Computed values

formula  symmetry  case  functional  remark  result
B3 BeSe  -  +1.5% (001) biaxial strain  GGA-PBEsol  -  E_strained − E_unstrained 3.119 meV atom⁻¹; average in-plane stress (tensile positive) 1.991 GPa
wurtzite AlN  P6₃mc, no. 186  Ag atom occupying an Al lattice site  r2SCAN with HSE06 band edges  -  ZPL (e⁻ capture at q = -1) 2.83 eV; E_rel (e⁻ capture at q = -1) 0.61 eV; mean phonon energy of the q → q − 1 electron-capture transition with q = -1 77 meV; Huang–Rhys factor S (lower bound, electron capture, q = -1) 8.0; peak photon energy emitted if electron capture by the -1 charge state is radiative 2.22 eV
PtPS₄  P1̄, no. 2  -  r2SCAN+rVV10  -  ρλ product along the least favorable axis 128 ×10⁻¹⁶ Ω m²
CaYSb  I4/mmm, no. 139  -  r2SCAN+rVV10  -  volume-normalized absorption cross section of a small nanosphere in water (400–700 nm) 10 μm²/μm³; volume-normalized absorption cross section of a small nanosphere in water (700–1350 nm) 9.1 μm²/μm³
Ge₅C  P2₁, no. 4  +1.5% strain applied along the [010] axis  r²SCAN  -  lowest ω_opt(Γ) (< 0 if imaginary) 63.03 cm^-1
MgGeF₆  Fm3̄m, no. 225  conduction-band electrons  HSE06 with spin–orbit coupling  -  absolute Seebeck coefficient S(T = 900 K) at doping level N = 1e+18 cm⁻³ -566 μV K⁻¹; absolute Seebeck coefficient S(T = 900 K) at doping level N = 1e+19 cm⁻³ -369 μV K⁻¹; absolute Seebeck coefficient S(T = 900 K) at doping level N = 1e+20 cm⁻³ -182 μV K⁻¹
α-MnMoO₄  C2/m, no. 12  -  r²SCAN  -  local spin moment on Mn 4.07 Bohr magnetons
LiSn₂Cl₅  P1, no. 1  -  GGA-PBEsol  -  lattice parameter a 5.539 Å; unit-cell edge length b 6.504 Å; c-axis length 6.786 Å; ρ_calc 3.276 g/cm³; mean NN distance 2.548 Å; shortest Cl–neighbor distance in the first coordination shell 2.466 Å
Hg₃In₂Se₅S  R3, no. 146  -  r2SCAN+rVV10  -  shortest In–S bond length 2.49 Å; shortest Hg–Se bond length 2.57 Å; shortest In–Se bond length 2.59 Å
RbV₂WO₈  C2/m, no. 12  -  r2SCAN+U  -  E_f -2.33 eV per atom
Sc12Mg3Zr  P4/mmm  -  r²SCAN  -  relative change in magnetic moment per unit volumetric strain, (dM/M)/(dV/V) 0.75; B 54.1 GPa
KTl₂TmF₆  P2₁/c, no. 14  -  r²SCAN  4f levels left out  formation energy relative to the convex hull 34 meV atom⁻¹; ρ_calc 6.33 g/cm³; E_form (SOC) -3.129 eV per atom
Ta₂Ni₁₂AlGa  I4/mmm, no. 139  -  PET-OMat-S (machine-learned potential)  -  bulk modulus K 204 GPa
K₃TlPu₂S₆  C2/m, no. 12  -  r2SCAN+rVV10  -  shortest Pu–S bond length 2.71 Å; shortest K–S bond length 3.01 Å; shortest Tl–S bond length 3.07 Å
bismuthinite (Bi2S3)  Pnma  -  r²SCAN  -  second-order elastic constant C33 58.1 GPa; second-order elastic constant C44 29.2 GPa; second-order elastic constant C66 2.1 GPa
Cs₂PbHg₂Te₄  C2/m, no. 12  -  r2SCAN with spin–orbit coupling  -  band gap Eg including spin-orbit coupling (r2SCAN) 0.60 eV